Simulation summary

Crystal & Symmetry & Case & Theory & Result \\
\hline
C7H3ClN2O2 & P-1, No. 2 & pressure: 1.5 GPa & r²SCAN+D3(BJ) & maximum first-shell N–neighbour separation r_max 1.223 Å; volumetric change -9.118 % \\
GaAlB2N4 & Pm & -1.5% biaxial strain in the (010) plane & r2SCAN & maximum first-shell N–neighbour separation r_max 1.683 Å; lattice strain perpendicular to the (010) planes 0.764 % \\
Al3N2As & Cmc21 & +0.75% biaxial strain in the (001) plane & HSE06 & maximum first-shell N–neighbour separation r_max 1.965 Å; lattice strain perpendicular to the (001) planes -0.448 % \\